r2SCAN+rVV10 gives AgPdO2 (P2/m) a unit cell volume (8 atoms) of 104.1 Å³.
LDA predicts that SiC (P3m1) has a unit cell volume (6 atoms) of 63.04 Å³.
PET-OMat-S (machine-learned potential) predicts that HfRhGe (P-62m) has a unit cell volume (9 atoms) of 149.4 Å³.
r²SCAN predicts that ScPdZn2 (Cmcm) has a unit cell volume of 265.9 Å³ and a number of atoms in the cell of 16.
HSE06 gives VCu3 (I4/mmm) a unit cell volume of 96.97 Å³ and a number of atoms in the cell of 8.
HSE06 gives Zn3SnSi2O9 (C2) a unit cell volume (30 atoms) of 428.7 Å³.
PET-MAD-S 1.6 (machine-learned potential) predicts that GeSi3 (P-4m2) has a unit cell volume of 83.04 Å³ and a number of atoms in the cell of 4.
r²SCAN predicts that actinium iodide (P6_3/m) has a unit cell volume of 345.9 Å³ and a number of atoms in the cell of 8.
HSE06 predicts that ZrB2O4F2 (Amm2) has a unit cell volume of 274.7 Å³ and a number of atoms in the cell of 18.
revPBE predicts that stishovite (silica) (P4_2/mnm) has a unit cell volume (Z = 2) of 48.50 Å³ and a volume per atom of 8.084 Å³.
r2SCAN+rVV10 gives Y7Pd2Te2 (Imm2) a unit cell volume of 599.9 Å³ and a number of formula units Z of 2.
r²SCAN gives CsNaSc2Ir10Ge4 (P4/mmm) a unit cell volume (18 atoms) of 332.6 Å³.